Computed values

compound; space group; theory; remark; result
La3InGe; Fmmm; PBEsol; -; "cell volume 1142 Å³; number of atoms in the cell 40"
Na5Hg3; C2/m; PBE; -; "unit-cell volume 932.5 Å³; number of atoms in the cell 32"
CdMn3Te4; P-3m1; PBE; not the ground state; "unit-cell volume 197.7 Å³; number of formula units Z 1"
Lu2IClBr4; P1; rev-vdW-DF2; -; "volume of the conventional unit cell 272.0 Å³; number of atoms in the cell 8"